Compound	Symmetry	System	Theory	Computed energy band gap [eV]
C26H16O2	P21/c	at 1 GPa	rVV10	1.7
CoFeGe2O6	C2/c	-	HSE06	1.6
K7In7Al2S16	P1	-	r2SCAN+rVV10	2.2
Na2Cu2HfS4	C2/m	-	HSE06	0.9